{"formula": "In4Se3S", "sg": "P63mc", "xc": "r2SCAN+rVV10 and r2SCAN", "elastic stiffness constant C11 [GPa]": 72.9, "elastic stiffness constant C12 [GPa]": 25.2, "elastic stiffness constant C13 [GPa]": 13.0, "elastic stiffness constant C33 [GPa]": 33.9, "elastic stiffness constant C44 [GPa]": 9.7}
{"formula": "CsReBr4", "sg": "#61", "xc": "r2SCAN+rVV10", "elastic stiffness constant C44 [GPa]": 3.2, "elastic stiffness constant C55 [GPa]": 6.1, "elastic stiffness constant C66 [GPa]": 10.8}
{"formula": "K2Sc2As2O", "sg": "#139", "xc": "r²SCAN", "elastic stiffness constant C11 [GPa]": 125, "elastic stiffness constant C12 [GPa]": 52.6, "elastic stiffness constant C13 [GPa]": 12.5, "elastic stiffness constant C33 [GPa]": 48.2, "elastic stiffness constant C44 [GPa]": 15.7, "elastic stiffness constant C66 [GPa]": 73.8}
{"formula": "MgVB14", "sg": "#74", "xc": "r²SCAN", "elastic stiffness constant C11 [GPa]": 533, "elastic stiffness constant C12 [GPa]": 72.7, "elastic stiffness constant C13 [GPa]": 98.3, "elastic stiffness constant C22 [GPa]": 395, "elastic stiffness constant C23 [GPa]": 69.9, "elastic stiffness constant C33 [GPa]": 446}